Computed values

With r2SCAN meta-GGA, we obtain for Co2Ni2Rh in C2/m an elastic tensor component C11 of 351 GPa, an elastic tensor component C12 of 191 GPa, an elastic tensor component C13 of 137 GPa, an elastic tensor component C22 of 304 GPa, an elastic tensor component C23 of 181 GPa and an elastic tensor component C33 of 363 GPa.
Calculations on Ni5Ir in C2/m with r2SCAN meta-GGA yield an elastic tensor component C46 of 4.1 GPa.
With r2SCAN meta-GGA, we obtain for ZrO2 in Pnma an elastic tensor component C11 of 264 GPa, an elastic tensor component C12 of 125 GPa, an elastic tensor component C13 of 119 GPa, an elastic tensor component C22 of 304 GPa, an elastic tensor component C23 of 77.0 GPa and an elastic tensor component C33 of 305 GPa.
With r2SCAN meta-GGA, we obtain for Y5Ir in C2/m an elastic tensor component C46 of -5.7 GPa.
With r2SCAN meta-GGA, we obtain for TiRhAuZn in P4mm an elastic tensor component C11 of 220 GPa, an elastic tensor component C12 of 112 GPa, an elastic tensor component C13 of 145 GPa, an elastic tensor component C33 of 194 GPa, an elastic tensor component C44 of 71.1 GPa and an elastic tensor component C66 of 60.5 GPa.
Calculations on Ti2NiPt in Pmmn with r2SCAN meta-GGA yield an elastic tensor component C11 of 194 GPa, an elastic tensor component C12 of 169 GPa, an elastic tensor component C13 of 119 GPa, an elastic tensor component C22 of 290 GPa, an elastic tensor component C23 of 150 GPa and an elastic tensor component C33 of 293 GPa.
Calculations on Fe4Rh2Ir3 in C2/m with r2SCAN meta-GGA yield an elastic tensor component C44 of 163 GPa, an elastic tensor component C55 of 94.0 GPa, an elastic tensor component C66 of 160 GPa, an elastic tensor component C15 of 39.4 GPa, an elastic tensor component C25 of -17.1 GPa and an elastic tensor component C35 of -37.7 GPa.
Calculations on PdS in P42/mmc with r2SCAN meta-GGA yield an elastic tensor component C11 of 160 GPa, an elastic tensor component C12 of 46.1 GPa, an elastic tensor component C13 of 102 GPa, an elastic tensor component C33 of 247 GPa, an elastic tensor component C44 of 12.0 GPa and an elastic tensor component C66 of 7.7 GPa.
With r²SCAN+U, we obtain for SrNiRu2O8 in C2/m an elastic tensor component C11 of 56.0 GPa, an elastic tensor component C12 of 25.8 GPa, an elastic tensor component C13 of 23.0 GPa, an elastic tensor component C22 of 129 GPa, an elastic tensor component C23 of 51.9 GPa and an elastic tensor component C33 of 86.4 GPa.
Calculations on Mg7(HAsO4)4(AsO4)2 in P-1 with r2SCAN meta-GGA yield an elastic tensor component C44 of 54.7 GPa, an elastic tensor component C55 of 46.6 GPa, an elastic tensor component C66 of 42.5 GPa, an elastic tensor component C14 of -10.9 GPa, an elastic tensor component C15 of -4.4 GPa and an elastic tensor component C16 of 4.7 GPa.
With r²SCAN+rVV10, we obtain for RbLiThTe3 in Cmcm an elastic tensor component C11 of 55.0 GPa, an elastic tensor component C12 of 14.3 GPa, an elastic tensor component C13 of 12.5 GPa, an elastic tensor component C22 of 25.8 GPa, an elastic tensor component C23 of 13.2 GPa and an elastic tensor component C33 of 71.0 GPa.
With r2SCAN meta-GGA, we obtain for LaMgNiGe2 in P4/nmm an elastic tensor component C11 of 157 GPa, an elastic tensor component C12 of 43.9 GPa, an elastic tensor component C13 of 56.7 GPa, an elastic tensor component C33 of 145 GPa, an elastic tensor component C44 of 66.4 GPa and an elastic tensor component C66 of 46.8 GPa.
Calculations on Tm2Si2O7 in P-1 with r2SCAN meta-GGA yield an elastic tensor component C24 of -6.4 GPa, an elastic tensor component C25 of 9.4 GPa, an elastic tensor component C26 of 4.3 GPa, an elastic tensor component C34 of -12.5 GPa, an elastic tensor component C35 of 16.3 GPa and an elastic tensor component C36 of 2.8 GPa.
With r²SCAN+rVV10, we obtain for BiAlS3 in Ama2 (remark: elastically unstable) an elastic tensor component C11 of 83.2 GPa, an elastic tensor component C12 of 15.7 GPa, an elastic tensor component C13 of 18.7 GPa, an elastic tensor component C22 of 28.6 GPa, an elastic tensor component C23 of 13.4 GPa and an elastic tensor component C33 of 44.9 GPa.
With r²SCAN+rVV10, we obtain for ZrSeS in P21/m an elastic tensor component C46 of -3.2 GPa.
With r2SCAN meta-GGA, we obtain for Cu2CdGeSeS3 in Cm an elastic tensor component C44 of 38.9 GPa, an elastic tensor component C55 of 38.4 GPa, an elastic tensor component C66 of 17.4 GPa, an elastic tensor component C15 of -0.9 GPa, an elastic tensor component C25 of 0.5 GPa and an elastic tensor component C35 of -0.3 GPa.
Calculations on NiAu5 in C2/m with r2SCAN meta-GGA yield an elastic tensor component C11 of 179 GPa, an elastic tensor component C12 of 143 GPa, an elastic tensor component C13 of 131 GPa, an elastic tensor component C22 of 182 GPa, an elastic tensor component C23 of 147 GPa and an elastic tensor component C33 of 182 GPa.
Calculations on ordered CdSnAs0.5P1.5 in C2 with r²SCAN+rVV10 yield an elastic tensor component C11 of 104 GPa, an elastic tensor component C12 of 52.4 GPa, an elastic tensor component C13 of 38.1 GPa, an elastic tensor component C22 of 89.2 GPa, an elastic tensor component C23 of 52.0 GPa and an elastic tensor component C33 of 106 GPa.
Calculations on YZrIr in Pnma with r2SCAN meta-GGA yield an elastic tensor component C44 of 40.2 GPa, an elastic tensor component C55 of 22.2 GPa and an elastic tensor component C66 of 32.2 GPa.
Calculations on La2IrIn8 in P4/mmm with r2SCAN meta-GGA yield an elastic tensor component C11 of 125 GPa, an elastic tensor component C12 of 40.1 GPa, an elastic tensor component C13 of 41.1 GPa, an elastic tensor component C33 of 113 GPa, an elastic tensor component C44 of 36.3 GPa and an elastic tensor component C66 of 36.2 GPa.
With r²SCAN+rVV10, we obtain for NiN2S2 in C2/m (remark: elastically unstable) an elastic tensor component C46 of 3.4 GPa.
Calculations on Sc2ZrN3 in P-3m1 with r2SCAN meta-GGA yield an elastic tensor component C11 of 463 GPa, an elastic tensor component C12 of 111 GPa, an elastic tensor component C13 of 114 GPa, an elastic tensor component C33 of 456 GPa, an elastic tensor component C44 of 173 GPa and an elastic tensor component C14 of 1.5 GPa.
Calculations on NiSiSe3 in C2/m with r²SCAN+rVV10 yield an elastic tensor component C44 of 20.2 GPa, an elastic tensor component C55 of 6.2 GPa, an elastic tensor component C66 of 8.8 GPa, an elastic tensor component C15 of 1.8 GPa, an elastic tensor component C25 of -1.6 GPa and an elastic tensor component C35 of -2.7 GPa.
Calculations on Ta5Co in C2/m with r2SCAN meta-GGA yield an elastic tensor component C11 of 291 GPa, an elastic tensor component C12 of 173 GPa, an elastic tensor component C13 of 142 GPa, an elastic tensor component C22 of 291 GPa, an elastic tensor component C23 of 144 GPa and an elastic tensor component C33 of 324 GPa.
With r2SCAN meta-GGA, we obtain for Na2Cu2ZrS4 in C2/m an elastic tensor component C11 of 128 GPa, an elastic tensor component C12 of 22.8 GPa, an elastic tensor component C13 of 25.6 GPa, an elastic tensor component C22 of 137 GPa, an elastic tensor component C23 of 23.3 GPa and an elastic tensor component C33 of 85.9 GPa.
Calculations on La2Zn3Si6 in Cmcm with r2SCAN meta-GGA yield an elastic tensor component C44 of 67.3 GPa, an elastic tensor component C55 of 44.8 GPa and an elastic tensor component C66 of 65.5 GPa.
With r2SCAN meta-GGA, we obtain for LaMg2Ge2 in P4/mmm an elastic tensor component C11 of 128 GPa, an elastic tensor component C12 of 43.0 GPa, an elastic tensor component C13 of 22.3 GPa, an elastic tensor component C33 of 160 GPa, an elastic tensor component C44 of 40.4 GPa and an elastic tensor component C66 of 57.7 GPa.
With r2SCAN meta-GGA, we obtain for BaGaTeO6 in P-31c an elastic tensor component C11 of 170 GPa, an elastic tensor component C12 of 94.6 GPa, an elastic tensor component C13 of 56.9 GPa, an elastic tensor component C33 of 101 GPa, an elastic tensor component C44 of 29.9 GPa and an elastic tensor component C15 of 15.8 GPa.
With r2SCAN meta-GGA, we obtain for La6CoRu in R-3 an elastic tensor component C15 of -2.0 GPa.
Calculations on Li4(OH)3Cl in P21/m with r2SCAN meta-GGA yield an elastic tensor component C46 of 1.6 GPa.
Calculations on Ni4RhGa5 in P4/mmm with r2SCAN meta-GGA yield an elastic tensor component C11 of 226 GPa, an elastic tensor component C12 of 156 GPa, an elastic tensor component C13 of 171 GPa, an elastic tensor component C33 of 209 GPa, an elastic tensor component C44 of 95.7 GPa and an elastic tensor component C66 of 93.9 GPa.
Calculations on BaTiS3 in Cmc21 with r2SCAN meta-GGA (remark: elastically unstable) yield an elastic tensor component C44 of -0.3 GPa, an elastic tensor component C55 of -5.4 GPa and an elastic tensor component C66 of 19.7 GPa.